Sc3Se2S in Immm by DFT-r2SCAN -> equilibrium crystal shape (ECS) elongation 1.01, ECS flatness 1.03, fraction of the Wulff shape covered by the predominant {hkl} family 66 %, area-averaged γ of the equilibrium crystal shape (ECS) 0.51 J/m2, formation energy of a 5 nm nanoparticle -1.817 eV per atom, sphericity (Wulff construction) 0.81
Ag3MnCl6 in P21/c by DFT-HSE06 -> max abs(m) in Mn atomic spheres 4.37 μB, max abs(m) in Ag atomic spheres 0.32 μB
V0.1Ti0.9O2 in Pnma, no. 62, statistically disordered mixed crystal by r2SCAN+U -> mixing energy 1.3 meV/atom, alloy interaction parameter 0.043 eV per shared site, net spin magnetic moment per atom 0.03 μ_B/atom, crystallographic density Dx 3.91 g cm⁻³, volume in excess of the Vegard's law prediction 0.1 %
hexagonal Tm3CuSiS7 in P63, no. 173 by DFT-r2SCAN (remark: 4f levels left out) -> E above hull 0.0 meV/atom, crystallographic density Dx 5.86 g cm⁻³
orthorhombic Cr3Ni3Rh2 in Immm, no. 71 by DFT-r2SCAN -> formation enthalpy -0.01 eV per atom
orthorhombic NbCoNiRu in Pmmm, no. 47 by DFT-r2SCAN -> μ0M 0.33 T, spin polarization at the Fermi level -50 %
rhombohedral Ba2SeI in R-3m, no. 166 by r2SCAN+rVV10 -> density of states at the Fermi level with spin-orbit coupling 0.47 per eV per atom
monoclinic La3SbPO in P21/m, no. 11 by r2SCAN+rVV10 -> principal EFG component Vzz at the O site 0.35 ×10²¹ V/m², EFG asymmetry parameter η at the O site 0.41, size of the O NMR quadrupolar coupling CQ 0.216 MHz, O NQR frequency ν_NQR (highest line) 0.063 MHz
Ca2Pd2ZnAl in Ibam by DFT-r2SCAN -> Im ε_inter at ħω = 3 eV 4.6, Im ε_inter at ħω = 5 eV 4.1
tetragonal La2Au3Al4Ge in P-4m2, no. 115, uniaxial strain ε = -3% along [100] by r2SCAN-L -> electronic density of states near the Fermi level (within about 0.2 eV) 0.384 states/eV per atom
triclinic CuC5NH5Cl3 in P-1, no. 2 by r2SCAN+rVV10 -> E above hull 156 meV/atom, cohesive energy per atom 4.51 eV per atom, crystallographic density Dx 2.30 g cm⁻³
hexagonal VPd3 in P63/mmc, no. 194 by DFT-r2SCAN -> width of the hyperbolic frequency range 0.00 eV, average interband contribution to Im(ε) in the 800–2500 nm range 52